At the HISS level, LiCu$_{3}$TiTe$_{4}$ (P$\bar{4}$3m) shows a lowest zone-centre optic mode frequency (negative when imaginary) of 57.06 cm⁻¹. According to r2SCAN+rVV10, a W (110) (Im$\bar{3}$m)/MgO (100) (Fm$\bar{3}$m) junction, fit 2 (remark: this method failed a lab check: work of separation) has a separation work of 0.868 J/m2. At the r2SCAN level, LaRu$_{3}$Ga$_{2}$ (P6/mmm) shows a magnetic polarization J of 0.26 T and a degree of spin polarisation at the Fermi energy of -19 %. At the r2SCAN level, Li3AuO3 (P42/mnm) shows a r.m.s. amplitude of thermal vibration of Li along the c-axis at T = 298 K of 0.103 angstrom, an rms vibrational amplitude of lithium in a direction perpendicular to c at 298 K of 0.134 angstrom, a r.m.s. amplitude of thermal vibration of Au along the c-axis at T = 298 K of 0.082 angstrom, an rms vibrational amplitude of gold in a direction perpendicular to c at 298 K of 0.075 angstrom, a r.m.s. amplitude of thermal vibration of O along the c-axis at T = 298 K of 0.095 angstrom and an rms vibrational amplitude of oxygen in a direction perpendicular to c at 298 K of 0.088 angstrom. According to HSE06, a Bi interstitial in Bi$_{3}$ScO$_{6}$ (R$\bar{3}$) (remark: further charges may be stable) has a transition level ε(3+/+) measured from the VBM of 1.70 eV, a transition level ε(3+/+) measured down from the CBM of 1.76 eV, a transition level ε(+/-) measured from the VBM of 2.34 eV and a transition level ε(+/-) measured down from the CBM of 1.12 eV. According to r2SCAN+rVV10, a WN (10$\bar{1}$0) (P$\bar{6}$m2)/ZnIn$_{2}$Se$_{4}$ (100) (I$\bar{4}$) junction has a minimum distance across the interface d$_{min}$ of 3.32 angstrom and an interface dipole potential of 0.131 eV. At the rev-vdW-DF2 level, LaCuTe (P$\bar{6}$m2) (on the lattice of LaPdTe) shows a lowest zone-centre optic mode frequency (negative when imaginary) of -87.03 cm⁻¹. According to r2SCAN+rVV10, C17H16N2O4S (P-1) has a ΔE(VB1–VB2) of 0.12 eV.